Mg2SiGeO6 (space group C2/m, monoclinic) | HSE | formation energy per atom -2.41 eV atom⁻¹
KTaF6 (potassium hexafluorotantalate(V)) (space group Fm-3m, cubic), constrained to the TlTaF6 lattice | LDA | calculated E_gap 6.61 eV
Rb3Zn2NiF9 (space group P-3m1, trigonal) | r²SCAN+U | mean Ni spin magnetic moment including the spin polarization it induces 2 μB
CuGe2As3 (space group Imm2, orthorhombic), (100) face, 5.9 Å thick film | PET-OMat-S (machine-learned potential) | E_surf 0.52 J m-2
MgSeO4 (magnesium selenate) (space group Cmcm, orthorhombic), Cr-for-Mg substitution | r²SCAN with HSE06 band edges (remark: further charges may be stable) | ZPL position for hole capture by a center of charge 0 3.80 eV | relaxation energy for hole capture in charge state 0 1.18 eV | mean phonon energy ħω for hole capture at q = 0 70 meV | lower limit on the Huang–Rhys factor for hole capture by a center of charge 0 16.7 | classical activation barrier to radiationless hole capture at a centre of charge 0 1.46 eV | peak photon energy emitted if hole capture by the 0 charge state is radiative 2.62 eV
Zr6Ta3Ir2Rh (space group Cmmm, orthorhombic), biaxially strained by +2.25% in the (100) plane | PET-OMAD-S (machine-learned potential) | frequency of the lowest Γ-point optical mode (negative values denote imaginary frequencies) 46.08 1/cm
SrAl2O(BO3)2 (space group R-3c, rhombohedral), n-type conduction | HSE06 + SOC | Seebeck coefficient S at T = 900 K and doping concentration 1e+18 cm⁻³ -553 μV K⁻¹ | Seebeck coefficient S at T = 900 K and doping concentration 1e+19 cm⁻³ -356 μV K⁻¹ | Seebeck coefficient S at T = 900 K and doping concentration 1e+20 cm⁻³ -170 μV K⁻¹
Sc2Cl3 (scandium sesquichloride) (space group C2/m, monoclinic) | r²SCAN+rVV10 | formation energy per atom -2.08 eV atom⁻¹
Cu3(TeO3)2F2 (space group C2/m, monoclinic) | HSE | largest magnitude of the magnetisation integrated over one Cu-centred atomic sphere 0.77 μB
Hg2CdS3 (space group Cc, monoclinic) | r²SCAN+rVV10 | elastic constant C44 12.1 GPa | elastic constant C55 12.1 GPa | elastic constant C66 17.0 GPa | elastic constant C15 6.7 GPa | elastic constant C25 -6.9 GPa | elastic constant C35 -0.2 GPa
SO2Cl2 (sulphuryl chloride) (space group Fdd2, orthorhombic), under 6 GPa | rVV10 | frequency of the lowest Γ-point optical mode (negative values denote imaginary frequencies) -63.80 1/cm
beta-pentalithium aluminate | HSE | electronic dielectric constant 2.60 | real part of the refractive index 1.61 | Δn 0.027 | normal-incidence reflectivity from ε∞ 0.055 | electronic contribution to the polarizability 7.63 Å³ per formula unit
Ca2MgZn3Sn4 (space group P-4m2, tetragonal) | r²SCAN | small-sphere absorption in water over the 400–700 nm range 9.6 μm²/μm³ | small-sphere absorption in water over the 700–1350 nm range 6.0 μm²/μm³
1T-vanadium(IV) selenide, Cd-for-vanadium substitution, 1/9 substitution | rVV10 | lattice parameter along the a axis 3.490 Å | c lattice constant 6.000 Å | mean dopant–neighbour distance over the 6 closest atoms 2.730 Å | atomic volume change ΔΩ/Ω0 1.399 %
Pd7InS2 (space group I4/mmm, tetragonal) | r²SCAN | formation energy per atom -0.31 eV atom⁻¹
MgCuAu4Zn2 (space group R-3m, rhombohedral) | r²SCAN | real part ε1 of the complex permittivity for 633 nm light -15 | imaginary dielectric function ε2(633 nm) 8.7
YScIn2N4 (space group P4mm), +1% biaxial strain in the (001) plane | vdW-DF3-opt1 | average volume per atom 12.9 Å^3/atom
AgCo2NiF8, (010)-cut slab, film thickness ~10 Å, plane indexed on the ordered lattice, Br replacing the outermost F atoms | r²SCAN | density of states within about 0.2 eV of the Fermi energy 0.333 states/eV per atom | spin polarization near the Fermi level -72.85 % | maximum local spin moment 2.913 μB
ScZrTi2Bi2 (space group I4mm) | r²SCAN | density of states at the Fermi energy including spin-orbit interaction 0.52 per eV per atom
Li3Cu2O4 (space group C2/m, monoclinic) | r²SCAN | hull distance 8 meV per atom | crystal binding energy relative to isolated atoms 4.08 eV atom⁻¹ | volumetric mass density 4.04 g/cc
MgIn2S4 (space group P-42m), on the lattice of MgIn2Se4 | PET-MAD-S 1.6 (machine-learned potential) (remark: without LO-TO splitting) | top zone-centre optical mode 293 1/cm
BeHgZn2S4 (space group R3m, rhombohedral), uniaxial strain ε = -1.5% along [1-100] | r²SCAN | energy relative to the unstrained structure 1.086 meV per atom | axial stress under uniaxial loading (tensile positive) -1.179 GPa
CsRbCa2Bi2 (space group P4mm, tetragonal) | r²SCAN (remark: doubtful) | hole effective mass (harmonic mean over directions) 2.404 mₑ
LiPdPSe4 (space group I4/mcm) | r²SCAN | nearest-neighbour P–Se distance 2.22 Å | nearest-neighbour Pd–Se distance 2.46 Å | nearest-neighbour Li–Se distance 3.12 Å
Y3PdAl3Si2 (space group P-62m, hexagonal) | r²SCAN | energy below which phonons contribute half of the electrical resistivity at 77 K 16 meV
VSnS3Se (space group P3m1, trigonal) | LDA | density of states within about 0.2 eV of the Fermi energy 0.323 states/eV per atom | spin polarization near the Fermi level 44.86 % | maximum local spin moment 0.929 μB
RhTe (space group P63/mmc) | r²SCAN | root-mean-square displacement of Rh along one axis at 0 K 0.041 Å | root-mean-square displacement of Te along one axis at 0 K 0.035 Å
AgAuP3 (space group C2/m, monoclinic), (001) face, top layer half a layer of Ag, then P | r²SCAN | half the trace of the surface stress tensor (tensile positive) 0.5 N/m
Mg2ZrO4 (space group C2/m, monoclinic), absolute temperature 300 K | r²SCAN | third-order anharmonic force in classically sampled thermal configurations as a percent of the harmonic force 15 | 4ph percentage of the scattering rate of heat-carrying modes 10 | coherences' conductivity κC as a percentage of total lattice thermal conductivity 3
Ag3CoCu6Al2 (space group Cm), on the lattice of Ru3CoCu6Al2 | HSE | density of states within about 0.4 eV of the Fermi energy 0.236 states/eV per atom | spin polarization near the Fermi level -6.80 % | maximum local spin moment 2.009 μB
V3Rh2Ir (space group Cmmm, orthorhombic) | r²SCAN | nearest-neighbour V–Ir distance 2.65 Å | nearest-neighbour V–Rh distance 2.65 Å
NaFeCl14 (space group P1, triclinic) | r²SCAN+rVV10 | principal component of the electric field gradient at the sodium site -0.62 ×10²¹ V/m² | (Vxx − Vyy)/Vzz at the Na site 0.09 | modulus of the sodium nuclear quadrupole coupling e²Qq/h 1.57 MHz | Na NQR frequency ν_NQR (highest line) 0.786 MHz | principal component of the electric field gradient at the iron site 3.09 ×10²¹ V/m² | (Vxx − Vyy)/Vzz at the Fe site 0.62